Calculated properties

PaCsO<sub>3</sub> (space group R-3, rhombohedral), temperature: 300, mass of: Pa, mass: 180.9; Boltzmann equation in the hybrid HSE06, with Pa's mass set to 180.9; proportion of lattice thermal conductivity due to interband phonon tunnelling at 300 K (Boltzmann transport, HSE06, modified mass for one element): 8.78 %; HSE06-BTE ratio of four-phonon to total scattering for heat-conducting modes at T = 300 K, with the mass of one atomic species altered: 10.3 %; phonon mean free path at 50% cumulative lattice thermal conductivity at 300 K (BTE, HSE06, one element's mass changed): 6.6 nm; κ<sub>lat</sub>(300 K) along the a axis from the BTE with HSE06 force constants and mass substitution on one element: 3.04 W/m·K; lattice thermal conductivity along the b axis at 300 K from the Boltzmann transport equation in HSE06 with the atomic mass of one element changed: 3.04 W/m·K; HSE06 phonon thermal conductivity in the c direction at 300 K from the Boltzmann transport equation with the mass of one atomic species changed: 0.86 W/m·K